According to r2SCAN, hexagonal Yb₂Pb (P6₃/mmc, No. 194) has a M_tot per f.u. of 0.00 μB.
According to r2SCAN+rVV10, Zn2PdIrS5 (P1) has a net moment of 0.00 μB/formula unit.
According to r2SCAN, tetragonal GaRh₃Se₆ (I4₁/amd, No. 141) has a total spin moment of 0.00 μB/formula unit.
At the HSE06+D3 level, Cd2GeS4 (I-4) shows a total spin moment of 0.00 μB per formula unit.
At the r2SCAN level, orthorhombic Fe₅B₂ (Cmmm, No. 65) shows a magnetic moment per formula unit of 12.20 μB.
According to r2SCAN, orthorhombic Ni₅Ge (Cmmm, No. 65) has a magnetic moment of 2.03 μB/formula unit.
At the r2SCAN+U level, tetragonal Ba₅Ho₈Mn₄O₂₁ (I4/m, No. 87) (remark: 4f moments left out) shows a total magnetic moment per formula unit of 0.00 μB.
At the optB88-vdW level, VSe2 (P63/mmc) (remark: the magnetic order is undecided) shows a net moment per formula unit of 0.00 μB.
According to r2SCAN+rVV10, cubic K₃TlI₄ (Pm3̄m, No. 221) has a total magnetic moment of 0.00 μB/formula unit.
At the r2SCAN+rVV10 level, monoclinic RbAg₂NbS₄ (C2, No. 5) shows a total spin moment of 0.00 μB/formula unit.
According to PBE0, monoclinic Ca₂Hf₃O₈ (C2/m, No. 12) has a magnetic moment per formula unit of 0.00 μB.
According to r2SCAN, Ti2VIn (P4/mmm) has a magnetic moment of 0.00 μB per formula unit.
At the r2SCAN+rVV10 level, orthorhombic Cu₂WTe₄ (Pban, No. 50) shows a magnetic moment of 0.00 μB per formula unit.
At the TPSS level, Pb2TiVO6 (P4/mmm) (remark: another spin order may be lower) shows a M_tot per f.u. of 1.00 μB.
According to r2SCAN, cubic CrPSe (P2₁3, No. 198) has a M_tot per f.u. of 3.0 μB.
At the r2SCAN level, monoclinic iridium pentafluoride (C2/c, No. 15) shows a net moment of 0.00 μB/formula unit.
According to r2SCAN, orthorhombic Fe₅Pd₆Ge (Immm, No. 71) (remark: another spin order may be lower) has a total magnetic moment of 17.33 μB per formula unit.
According to r2SCAN, tetragonal Fe₅Co₂Pt₂Ni (P4mm, No. 99) (remark: another spin order may be lower) has a magnetic moment per formula unit of 20.81 μB.
According to PBEsol, CoPd (R-3m) has a magnetic moment per formula unit of 2.25 μB.
According to r2SCAN+U, orthorhombic NiIr₂O₅ (Pmn2₁, No. 31) has a net moment of 0.00 μB/formula unit.
At the r2SCAN level, Pd4Te (Fdd2) shows a total magnetic moment of 0.00 μB/formula unit.
According to r2SCAN+SOC, orthorhombic TiCu (Pmma, No. 51) has a magnetic moment per formula unit of 0.83 μB.
According to r2SCANh, LuO(OH) (Pnma) has a magnetic moment per formula unit of 0.00 μB.
According to r2SCAN, orthorhombic CaPdCd₂ (Pnma, No. 62) has a net magnetic moment of 0.00 μB per formula unit.
According to r2SCAN+rVV10, GaNbTe3 (P-3) has a net moment of 0.00 μB/formula unit.
According to r2SCAN+rVV10, trigonal Ta₂NbTe₂Se₄ (P3m1, No. 156) has a magnetic moment of 0.00 μB/formula unit.
At the vdW-DF-C09 level, tetragonal MnFe₂ZnN (P4/mmm, No. 123) (remark: another spin order may be lower) shows a total magnetic moment of 6.46 μB/formula unit.
According to r2SCAN, Na4Li2VO5 (Cmcm) (remark: another spin order may be lower) has a total magnetic moment per formula unit of 1.01 μB.
According to PBEsol, tetragonal RhNi₄ (I4/mmm, No. 139) has a total magnetic moment of 3.09 μB/formula unit.
At the PBEsol level, monoclinic Mn₂TiMoO₇ (Cm, No. 8) (remark: another spin order may be lower) shows a total magnetic moment of 10.00 μB per formula unit.
At the HSE06 level, CsTe2O6 (R-3m) shows a magnetic moment per formula unit of 0.00 μB.
At the r2SCAN+rVV10 level, trigonal Ga₃O₄F (P3̄, No. 147) shows a total magnetic moment of 0.00 μB/formula unit.